DFT results

r2SCAN with spin–orbit coupling gives Fe₁₄NiIr (Cmmm, #65) a Ni orbital magnetic moment (spin quantization axis along c) of 0.057 μ_B. LDA gives Hf₂Rh₆C (Fm3̄m, #225) a D(E) averaged from about 0.2 eV below to about 0.2 eV above EF of 0.652 states/eV per atom. HSE06 gives Y₃ScO₆ (Cmc2₁, #36) a calculated min. direct gap of 5.39 eV and a calculated Eg^SOC of 5.39 eV. r²SCAN gives Mn₂Ga₃ (P3̄m1, #164) a shear elastic modulus of 50.8 GPa, a modulus of elasticity of 125 GPa, a Poisson ratio of 0.23, a density of 6.63 g/cm3, a bulk modulus of elasticity of 77.6 GPa and a universal anisotropic index of 0.97. r²SCAN predicts that Rb₂PdSSe (Imm2, #44) (remark: doubtful) has a hole eff. mass (directional harmonic avg.) of 1.211 m0. r²SCAN predicts that AgZnGaF₆ (P3̄1c, #163) has a shear elastic modulus of 17.0 GPa, a modulus of elasticity of 46.3 GPa, a Poisson ratio of 0.37, a density of 4.85 g/cm3, a bulk modulus of elasticity of 48.6 GPa and a universal anisotropic index of 1.5. r2SCAN+rVV10 gives Rb₂ErCl₅ (Pnma, #62) a mean atomic volume of 30.1 Å³ per atom. r²SCAN predicts that Fe₃Co (P1̄, #2) has a ρλ figure of merit along the worst transport axis of 12.6 ×10⁻¹⁶ Ω m² and a transport spin polarisation of 78 %. r2SCAN+U predicts that V4O7F5 (P1) has an average atomic basin volume of vanadium from Bader analysis of 6.6 Å³, an average atomic basin volume of oxygen from Bader analysis of 14.5 Å³ and an average atomic basin volume of fluorine from Bader analysis of 13.2 Å³. r2SCAN-L predicts that Co₃Ni₂ (P3̄m1, #164) (remark: doubtful: it includes the strain energy of another functional's geometry) has a formation energy from the elements of 0.01 eV/atom. HSE06 predicts that C10H8N4 (P-1) has a calculated min. direct gap of 3.15 eV and a calculated Eg^SOC of 3.09 eV. HISS predicts that In₂GeTe (I4̄2d, #122) has a mean atomic volume of 32.1 Å³ per atom. r2SCAN+rVV10 gives Rb3Pm2AcSe6 (C2/m) a mean atomic volume of 33.1 Å³ per atom. r2SCAN shifted to the HSE06 gap gives Rb₄La₃PuO₈ (R3̄m, #166) a calculated absorption threshold measured from the band-gap energy of 0.17 eV, a direct absorption edge (α = 10 μm⁻¹) of 5.76 eV, a direct optical absorption coefficient α at λ = 589 nm of 0.00 per μm and a photovoltaic efficiency limit of a 0.5 μm film from direct optical transitions of 11.6 %. HSE06 with spin–orbit coupling predicts that conduction electrons in Ag₂BeSnS₄ (I4̄, #82) has a S (900 K, doping 1e+18 cm⁻³) of -457 μV/K, a S (900 K, doping 1e+19 cm⁻³) of -264 μV/K and a S (900 K, doping 1e+20 cm⁻³) of -111 μV/K. r²SCAN predicts that Y₃Zn₂ (P4/mmm, #123) has a DOS(EF) of 1.01 per eV per atom.